Within r2SCAN+rVV10, At3 Fr2 Rb1 (No. 164) is found to have an energy above hull of 42 meV/atom, a density of 5.41 g/cm³ and a formation energy with spin-orbit coupling of -1.400 eV/atom.
Ca1 Sb3 Ti1 (No. 57) was studied in r2SCAN+rVV10, where its net moment equals 0.04 μB/atom.
Within r2SCAN, Cd1 O6 Pb2 Pu1 (No. 12) is found to have a nearest neighbours (Pu–O) of 1.87 Å, a nearest neighbours (Cd–O) of 2.26 Å and a nearest neighbours (Pb–O) of 2.42 Å.
Within HSE06 with spin–orbit coupling, Ge/Si0.1875Ge0.8125 on Ge(001) is found to have an electron barrier from the first layer into the second of -0.009 eV, a hole barrier from the first layer into the second of 0.117 eV, a calculated first layer's gap of 0.716 eV and a calculated second layer's gap of 0.824 eV.
C26H48N2O4 (No. 2) was studied in r2SCAN+rVV10, where its nearest neighbours (H–O) equals 1.02 Å, its nearest neighbours (C–H) equals 1.08 Å, its nearest neighbours (C–O) equals 1.22 Å and its nearest neighbours (C–N) equals 1.33 Å.
Within r2SCAN+rVV10, P3 Y4 (No. 166) is found to have a states at the Fermi level per eV per atom of its element (Y 4d) of 0.45 and a states at the Fermi level per eV per atom of its element (P 3p) of 0.037.
Within PBEsol, Nb1 Sb1 Ti1 (No. 139) is found to have a lowest optical phonon at the zone centre (negative if imaginary) of 93.60 cm⁻¹.
Within r2SCAN, RbLiMoO4 (rubidium lithium molybdate) (No. 9) is found to have an energy above hull of 0.0 meV/atom, a cohesive energy of 5.07 eV/atom and a density of 3.25 g/cm³.
Within r2SCAN+U, Bi2 Fe1 O6 Ti1 (No. 14) is found to have a field gradient Vzz (Ti) of 1.21 ×10²¹ V/m², a field gradient's asymmetry (Ti) of 0.40, a quadrupole coupling size (Ti) of 7.20 MHz and a highest NQR line (Ti) of 1.52 MHz.
Within r2SCAN, Ag1 Cu2 Pd1 (No. 225) is found to have a volume of 13.7 Å³/atom.
Within HSE06, a neutral O interstitial in ScRhNi2B (P4/mmm) (30-atom cell) is found to have a density of states within about 0.4 eV of the Fermi level of 0.374 states/eV per atom.
La2HfO5 (Pnma) was studied in r2SCAN, where its mean Bader charge (La) equals 2.17 e, its mean Bader charge (Hf) equals 2.59 e and its mean Bader charge (O) equals -1.38 e.